| crystal | space group | functional | net magnetic moment [μB per formula unit] |
|---|---|---|---|
| barium zirconium borate (BaZr(BO<sub>3</sub>)<sub>2</sub>) | R-3c | DFT-HSE06 | 0.00 |
| TlCeTe2 | R-3m | r2SCAN+rVV10 | 0.00 |